{"formula": "WSI", "sg": "F-43m, #216", "xc": "r²SCAN", "theoretical density [g cm⁻³]": 8.00, "signed distance to the hull of all other phases (positive above) [meV/atom]": 76, "crystal binding energy relative to isolated atoms [eV/atom]": 4.57}
{"formula": "magnesite (magnesium carbonate)", "sg": "R-3c, #167", "xc": "r²SCAN", "electron occupation of the 2p subshell per carbon atom": 1.4, "C 2p-band center vs. VBM (occupied states) [eV]": -5.98, "electron occupation of the 2p subshell per oxygen atom": 4.9, "O 2p-band center vs. VBM (occupied states) [eV]": -3.12}
{"formula": "KTi(CN2)2", "sg": "P-3m1, #164", "case": "double counting: fixed, bands: r2scan, kelvin: 600", "xc": "r2SCAN+DMFT at 600 K with a fixed double counting", "magnetic-ion PDOS normalized to the total DOS at the poorer DMFT gap edge (0 when the gap is absent or determined by a wide band) [%]": 89}
{"formula": "Ca4FeGa3O10", "sg": "P21/c", "xc": "r²SCAN", "site-averaged Fe spin moment (incl. induced contributions) [μ_B]": 4.95}
{"formula": "Nb6AlSn", "sg": "Pm-3", "xc": "r²SCAN", "K0 [GPa]": 166}
{"formula": "NbMoSi", "sg": "Pnma", "case": "at 5 GPa", "xc": "r²SCAN", "cell parameter a [angstrom]": 6.761, "b-axis lattice constant [angstrom]": 3.356, "unit-cell edge length c [angstrom]": 8.016, "theoretical density [g cm⁻³]": 7.923, "mean nearest-neighbor separation [angstrom]": 2.507, "minimum distance from Mo to its nearest neighbors [angstrom]": 2.457}
{"formula": "V(BF4)2", "sg": "C2/c, #15", "xc": "r2SCAN+U", "net magnetization [μB per atom]": 0.3}
{"formula": "B3PAsSb", "sg": "P3m1", "case": "at 4 GPa", "xc": "r²SCAN", "volume [Å³ per atom]": 14}
{"formula": "Tm2GaGe", "sg": "P2_1/m, #11", "xc": "r²SCAN", "volume [Å³ per atom]": 22}
{"formula": "calcium zinc oxysulfide (CaZnOS)", "sg": "P6_3mc, #186", "case": "at 300 kelvin", "xc": "r²SCAN", "cubic-to-harmonic force ratio in percent at classical thermal displacements": 21, "percent 4-phonon contribution to τ⁻¹ of heat-carrying phonons": 9, "percent of lattice heat conduction due to interband phonon tunneling": 2}
{"formula": "La5AuSn2", "sg": "Pbam, #55", "xc": "r²SCAN", "average Bader volume of La [Å^3]": 27.5, "average Bader volume of Au [Å^3]": 39.7, "average Bader volume of Sn [Å^3]": 44.2}
{"formula": "CuGeSbTe", "sg": "R3m, #160", "xc": "HSE12s", "calculated electronic band gap [eV]": 0.0}
{"formula": "galena (lead sulfide)", "sg": "Fm-3m, #225", "case": "carriers: both", "xc": "HSE", "minimum eigenvalue of the electron effective mass tensor at the HSE06 level [m₀]": 0.11, "largest principal electron effective mass (HSE06) [m₀]": 0.11, "HSE06 electron DOS mass [m₀]": 0.24, "assured m*_DOS,e (HSE06) [m₀]": 0.24, "n-type Fermi surface complexity factor Nv*K* from HSE06": 3.3, "assured Nv*K* for electrons (HSE06)": 3.3}
{"formula": "BaPd3Bi2", "sg": "C2/m", "xc": "r²SCAN", "plasma energy [eV]": 3.05, "root-mean-square Fermi velocity [×10⁵ m/s]": 4.22, "bulk resistivity × electron mean free path [×10⁻¹⁶ Ω m²]": 23.7, "lowest plasma frequency ωp [eV]": 2.11, "largest principal plasma frequency [eV]": 4.07, "resistivity–mean free path product along the best axis [×10⁻¹⁶ Ω m²]": 14.0}
{"formula": "Sr2ScIn3O8", "sg": "R-3m, #166", "xc": "GGA-PBEsol", "remark": "doubtful", "hole conductivity effective mass (directional harmonic mean) [m₀]": 2.191}
{"formula": "chromium tantalate (CrTaO4)", "sg": "Cmmm, #65", "xc": "r2SCAN+SOC", "mL(Cr) with spins along the c direction [μ_B]": -0.034}